DFT results

compound & symmetry & theory & ΔHf [eV atom⁻¹] \\
\hline
Ba8Ta7O24 & P3m1 & DFT (r2SCAN) & -3.22 \\
BaAgGa2Ge & Imm2 & DFT (r2SCAN) & -0.42 \\
Cs2KNpCl6 & R-3m & r2SCAN+U & -2.35 \\
Sc3ZrRu4 & R-3m & DFT (r2SCAN) & -0.64 \\
Sr2BiOsO6 & C2/m & DFT (r2SCAN) & -2.03 \\
AsTe & P-3m1 & r2SCAN+rVV10 & 0.03 \\
C4H8Cl2O2Sn & P21/c & r2SCAN+rVV10 & -0.50 \\
Sn3As4 & I-43d & hybrid DFT (HSE06) & 0.09 \\
RbPb2YCl8 & P2/m & r2SCAN+rVV10 & -1.97 \\
In5GaAs6 & C222 & DFT-PBEsol & -0.21 \\
NaGaI2 & P4/mmm & r2SCAN+rVV10 & -0.87 \\
CaCo2SiGa & I4mm & DFT-PBEsol & -0.49 \\